r²SCAN+U predicts that triclinic iron pyroborate (space group P1, triclinic) has a total magnetic moment per atom of 0.00 μ_B/atom.
DFT-PBEsol predicts that monoclinic AuMnO2 (gold manganese oxide) (space group C2/m, monoclinic) (remark: not the ground state) has a total magnetic moment per atom of 0.99 μ_B/atom.
r²SCAN+U predicts that monoclinic V4O9 (vanadium oxide) (space group C2/m, monoclinic) has a total magnetic moment per atom of 0.15 μ_B/atom.
DFT-PBEsol predicts that cubic Na3Ga3Te2O12 (space group Ia-3d, cubic) has a total magnetic moment per atom of 0.00 μ_B/atom.
DFT (r2SCAN) gives tetragonal ditungsten boride (space group I4/mcm, tetragonal) a total magnetic moment per atom of 0.00 μ_B/atom.
DFT (r2SCAN) predicts that rhombohedral V2SnC (vanadium tin carbide) (space group R-3m, rhombohedral) has a total magnetic moment per atom of 0.00 μ_B/atom.
DFT (r2SCAN) gives rutile palladium dioxide a total magnetic moment per atom of 0.05 μ_B/atom.
DFT (r2SCAN) gives orthorhombic Hf2TiN4 (hafnium titanium nitride) (space group Pbam, orthorhombic) a total magnetic moment per atom of 0.00 μ_B/atom.
DFT (r2SCAN) predicts that orthorhombic Nb4MoRu3 intermetallic (space group Pmmm, orthorhombic) has a total magnetic moment per atom of 0.03 μ_B/atom.
DFT (r2SCAN) gives rhombohedral YMg9 intermetallic (space group R-3m, rhombohedral) (remark: the magnetic order is undecided) a total magnetic moment per atom of 0.01 μ_B/atom.
DFT (r2SCAN) gives trigonal RhAuAl3 intermetallic (space group P3m1, trigonal) a total magnetic moment per atom of 0.00 μ_B/atom.
r²SCAN+U+rVV10 predicts that monoclinic Hg2In3TiCl6 (mercury indium titanium chloride) (space group C2/m, monoclinic) has a total magnetic moment per atom of 0.08 μ_B/atom.
DFT (r2SCAN) predicts that tetragonal Ti4Mn3Pd intermetallic (space group P4/mmm, tetragonal) (-1.6% uniaxial strain along [110]) (remark: doubtful) has a total magnetic moment per atom of 0.16 μ_B/atom.
r²SCAN+rVV10 gives TlSbS2 (space group P21/c) a total magnetic moment per atom of 0.00 μ_B/atom.
r²SCAN+U predicts that Li2CeCoF8 (space group Cmmm) has a total magnetic moment per atom of 0.25 μ_B/atom.
DFT (r2SCAN) gives hexagonal GdZn3N3 (gadolinium zinc nitride) (space group P6_3/mmc, hexagonal) a total magnetic moment per atom of 0.00 μ_B/atom.